DFT results

formula  symmetry  functional  unit cell volume (48 atoms) [Å³]
PtSeS  F-43m  HSE06 hybrid DFT  1068